Calculated properties

Task: estimate the r²SCAN result for Ca2Rh4InSb3 [P-4m2] (remark: metallic, and in good metals electrons carry most of the heat).
Answer: bulk over shear modulus 3.51, longitudinal sound speed 4.43 km/s, transverse sound speed 2.01 km/s, mean sound speed 2.27 km/s, Debye temperature 245 K and minimum lattice thermal conductivity 0.62 W/(m K)

Q: What does r²SCAN+rVV10 give for CsMgSbCl6 [P312]?
A: The energy above hull is 56 meV/atom, the cohesive energy is 3.21 eV/atom, the density is 2.73 g/cm³ and the formation energy with spin-orbit coupling is -1.735 eV/atom.

Task: estimate the HSE06 result for AgHf2TeO8 [Cmmm].
Answer: electronic permittivity 4.80, refractive index 2.19, birefringence 0.355, reflectance below the gap 0.139 and electronic polarisability 19.7 Å³ per formula unit

Task: estimate the r²SCAN result for CoRuGaSi [F-43m].
Answer: theoretical band gap 0.00 eV

Task: estimate the HSE06 result for Sr3(BO3)P [P63/mmc].
Answer: electronic permittivity 4.29, refractive index 2.07, birefringence 0.091, reflectance below the gap 0.122 and electronic polarisability 19.1 Å³ per formula unit

Q: What does HISS give for a VNi3(0001) slab [P6_3/mmc] (film thickness 8.2 Å) (remark: doubtful: it includes the strain energy of another functional's geometry)?
A: The surface energy is 2.29 J/m².

Q: What does r²SCAN with HSE06 band edges give for a H_i center in Pb2NbO2(SeO3)2Cl [P2_1] (growth conditions giving the lowest defect formation energy)?
A: The formation energy with Fermi level at valence band top (charge +1) is -1.69 eV and the formation energy with Fermi level at valence band top (charge -1) is 4.17 eV.

Q: What does r²SCAN+rVV10 give for Y4GeAsTe2 [P2/m] (remark: metallic, and in good metals electrons carry most of the heat)?
A: The bulk over shear modulus is 1.52, the longitudinal sound speed is 4.79 km/s, the transverse sound speed is 2.83 km/s, the mean sound speed is 3.14 km/s, the Debye temperature is 312 K and the minimum lattice thermal conductivity is 0.65 W/(m K).

Task: estimate the r²SCAN result for Y2TeSeF2 [C2/m] (biaxial ε∥ = +1%, (010) plane).
Answer: lowest optical phonon at the zone centre (negative if imaginary) 36.99 cm⁻¹

Task: estimate the PBEsol result for ordered Al0.25In0.25Ga0.5As0.75Sb0.25 [Amm2] (biaxial ε∥ = +1.5%, (001) plane) (remark: without LO-TO splitting).
Answer: top optical phonon 313 cm⁻¹

Task: estimate the r²SCAN with HSE06 band edges result for Te on Zn's site in Zn3TeS2 [Cc] (site 4a at 0.04 0.4 0.03).
Answer: zero phonon line (electron capture at charge +1) 1.53 eV, relaxation energy (electron capture at charge +1) 0.51 eV, mean phonon energy (electron capture at charge +1) 18 meV, classical barrier to nonradiative capture (electron capture at charge +1) 0.50 eV, emission peak if radiative (electron capture at charge +1) 1.02 eV and emission width at 300 K (electron capture at charge +1) 0.39 eV

Q: What does r²SCAN give for SrSn2Ge2 [P-3m1]?
A: The absorption of a small sphere in water (400 to 700 nm) is 9.9 μm²/μm³ and the absorption of a small sphere in water (700 to 1350 nm) is 2.9 μm²/μm³.